DFT results

Compound & Symmetry & Method & Result \\
\hline
V4Mo3Cu & P4/mmm & r²SCAN & unit cell volume 111.8 Å³; number of formula units Z 1 \\
TiAg & I41/amd & r2SCAN-L & unit cell volume 139.8 Å³; number of formula units Z 4 \\
A15 Nb3Pb & Pm-3n & PBEsol & unit cell volume (Z = 2) 149.1 Å³ \\
Lu3SbS6 & C2/c & r2SCAN+rVV10 & unit cell volume (Z = 4) 978.0 Å³ \\
PuInBi2 & P4/mmm & r²SCAN & unit cell volume 113.2 Å³; number of atoms in the cell 4; volume per atom 28.29 Å³ \\
WO3 & P4/nmm & r²SCAN & unit cell volume 111.5 Å³; number of formula units Z 2 \\
Al3In5Ga2As10 & Pm & PBEsol & unit cell volume 507.7 Å³; number of atoms in the cell 20; volume per atom 25.39 Å³ \\
Sr4Cr3O9 & P3 & r²SCAN & unit cell volume 622.1 Å³; number of atoms in the cell 48 \\
Tl2LaBr5 & Pnma & r2SCAN+rVV10 & unit cell volume (32 atoms) 1025 Å³ \\
MgY2In & Immm & HSEsol & unit cell volume (Z = 2) 205.8 Å³ \\
NaBeSb & P4/nmm & PBEsol & unit cell volume 126.2 Å³; number of formula units Z 2; volume per atom 21.04 Å³ \\
FrKCuAuTe2 & P3m1 & BEEF-vdW & unit cell volume 213.8 Å³; number of formula units Z 1 \\